According to DFT (r2SCAN), ScPuF6 (Fm-3m) has a magnetisation of 0.36 T. According to DFT (r2SCAN), L12 MnNi3 (Pm-3m) has a magnetisation of 1.45 T and a spin polarisation at Fermi level of -30 %. As measured, it has a saturation magnetisation of 1.11 T (Cu3Au type, ordered, annealed near 400 C, low temperature, approximate). At the r2SCAN+U level, MgMn6P6O24 (P1) shows a magnetisation of 0.64 T. At the r2SCAN+rVV10 level, C7H12ClCuN5O6 (P-1) shows a magnetisation of 0.039 T. At the DFT (r2SCAN) level, Ti3Eu4LiO12 (P-1) shows a magnetisation of 1.25 T and a spin polarisation at Fermi level of 100 %. According to DFT (r2SCAN), Pt4Rh4Ru (I4/mmm) has a magnetisation of 0.19 T and a spin polarisation at Fermi level of 30 %. According to DFT (r2SCAN), RuLa2Ge2 (C2/m) has a magnetisation of 0.042 T and a spin polarisation at Fermi level of 16 %. At the DFT (r2SCAN) level, Co5VTi4 (P4/mmm) shows a magnetisation of 0.50 T and a spin polarisation at Fermi level of 67 %. At the r2SCAN+rVV10 level, RuLiKCl6 (P-31c) shows a magnetisation of 0.10 T. According to DFT (r2SCAN), Ni12Sc (I4/mmm) has a magnetisation of 0.55 T and a spin polarisation at Fermi level of -76 %. According to DFT (r2SCAN), Co5Fe6WY (Imm2) has a magnetisation of 1.61 T and a spin polarisation at Fermi level of -47 %. According to DFT (r2SCAN), Ni2Rh4GaAl (P4/mmm) has a magnetisation of 0.46 T and a spin polarisation at Fermi level of -82 %.